Calculated properties

According to DFT (r2SCAN), cubic Sr6Mg2N (space group Fm-3m, cubic) has a log moment slope with log volume of -2.02 and a hydrostatic bulk modulus of 21.1 GPa.

At the DFT (r2SCAN) level, cubic ZrNi4Sn (space group F-43m, cubic) shows a log moment slope with log volume of 4.33 and a hydrostatic bulk modulus of 180 GPa.